| crystal | symmetry | case | functional | remark | result |
|---|---|---|---|---|---|
| CrNi4Rh | P-1, triclinic | - | r²SCAN | - | net magnetic moment 0.00 μB per atom |
| ordered Mg2.5Zn0.5Pd2 | P4/mmm, tetragonal | - | r²SCAN | - | shear modulus 32.1 GPa; Young's modulus 86.2 GPa; Poisson ratio 0.34; density 6.36 g/cm³; hydrostatic bulk modulus 90.6 GPa; universal anisotropy index 5.9 |
| FeZn8 | I4/mmm | - | r²SCAN | - | states at the Fermi level 0.25 per eV per atom |
| Na4Y3TiS8 | R-3m, rhombohedral | - | r²SCAN | - | energy above hull 32 meV/atom; cohesive energy 4.79 eV/atom; density 3.17 g/cm³ |
| Sc2NiGa5 | I4/mmm, tetragonal | - | r²SCAN | - | electrons per atom (filled shells, Sc 3d) 2.1; band centre from the Fermi level (filled shells, Sc 3d) -2.16 eV; electrons per atom (filled shells, Ni 3d) 8.8; band centre from the Fermi level (filled shells, Ni 3d) -1.67 eV; electrons per atom (filled shells, Ga 4s) 1.1; band centre from the Fermi level (filled shells, Ga 4s) -6.51 eV |
| C10H10Br2N2 | P-1, triclinic | at a pressure of 4 GPa | r²SCAN+D3(BJ) | doubtful: the cell isn't fully relaxed | hole mass (harmonic mean over directions) 2.114 m_e |
| Nb10SnPb | C2/m, monoclinic | - | BEEF-vdW | - | volume 18.9 Å³ per atom |
| YRh2PdB | P4/mmm, tetragonal | - | r²SCAN | - | nearest neighbours (Rh–B) 2.10 Å; nearest neighbours (Pd–B) 2.11 Å; nearest neighbours (Y–Pd) 2.96 Å |
| pyroxene-type BiGaO3 | - | - | Boltzmann equation in the hybrid HSE06 | - | share of the lattice thermal conductivity that is tunnelling between modes at 300 K by the Boltzmann equation in HSE06 15.90 %; ratio of the best direction's lattice thermal conductivity to the worst's at 300 K by the Boltzmann equation in HSE06 2.60; lattice thermal conductivity in its worst direction at 300 K by the Boltzmann equation in HSE06 1.66 W/(m K); mean width of the phonons, as a share of their frequency, at 300 K by the Boltzmann equation in HSE06 2.72 %; mean lattice thermal conductivity in HSE06 at 300 K 2.92 W/(m K) |
| Sc2O2Se | P6_3/mmc, hexagonal | T/K = 600 | r²SCAN | - | frequency below which heat is carried in 100 nm grains (50%) 125 cm-1; frequency below which heat is carried in 100 nm grains (90%) 260 cm-1 |
| CaSbAsO6 | P312 | - | r²SCAN+rVV10 | - | shear modulus 65 GPa; Young's modulus 167 GPa |
| Co3Mn3S8 | R-3m, rhombohedral | - | r²SCAN | - | nearest neighbours (Co–S) 2.28 Å; nearest neighbours (Mn–S) 2.34 Å |
| Ag2Hf(PO4)2 | P-3, trigonal | p-type carriers | HSE06+SOC | The holes are so heavy that they may hop rather than move in bands, which the calculation assumes | Seebeck coefficient at 300 K (doping 1e+18 per cm³) 787 μV/K; Seebeck coefficient at 300 K (doping 1e+19 per cm³) 588 μV/K; Seebeck coefficient at 300 K (doping 1e+20 per cm³) 390 μV/K; Seebeck coefficient at 300 K (doping 1e+21 per cm³) 192 μV/K |
| Co2TaAl | P4/mmm, tetragonal | - | r²SCAN | - | mean interband ε2 from 800 to 2500 nm 17 |
| TlCr4VS8 | Cm, monoclinic | - | r²SCAN | - | electron mass (along b) 12 m_e; electron mass (at 23° from [101]) 15 m_e |
| PbRuF6 | P-1, triclinic | - | r²SCAN | the magnetic order is undecided | net magnetic moment 0.25 μB per atom |
| Ag2CuRu | P4mm, tetragonal | - | HSE03 | - | lowest optical phonon at the zone centre (negative if imaginary) 70.58 cm⁻¹ |
| SrAg2Al2 | P4/nmm, tetragonal | - | OFR2 | - | volume 21.5 Å³ per atom |
| a-Ge0.36Te0.31Si0.17As0.16 | - | - | r²SCAN+rVV10 | a learned potential made the glass; its conductivities tend to be high | Cahill-Pohl minimum thermal conductivity at 300 K 0.40 W/(m K); Cahill-Pohl minimum thermal conductivity at high temperature 0.41 W/(m K); longitudinal speed of sound 3.16 km/s; transverse speed of sound 1.80 km/s |
| LaMg3Rh4 | P4/mmm, tetragonal | - | r²SCAN | - | permittivity at 633 nm (ε1) -3.4; permittivity at 633 nm (ε2) 19 |
| CsNO3(100) surface | Pnma, orthorhombic | - | r²SCAN+rVV10 | - | surface energy 0.22 J/m² |
| C6H8Cl2CuN4 | P-1 | - | r²SCAN+rVV10 | - | site moments (Cu) 0.63 μB |
| AuBiAs2 | C2/m, monoclinic | - | r²SCAN | - | absorption of a small sphere in water (400 to 700 nm) 14 μm²/μm³; absorption of a small sphere in water (700 to 1350 nm) 5.8 μm²/μm³ |
| KPbPu2Br8 | P2/m, monoclinic | - | r²SCAN+rVV10 | - | states at Fermi level with spin-orbit coupling 0.55 per eV per atom |